First-principles data

compound, symmetry, method, remark, average distance from the Sn site to its first coordination shell [Å]
Sn2GeSiO8, I-4, DFT-r2SCAN, doubtful: the result may have an error that comes from the set-up or the analysis, 2.148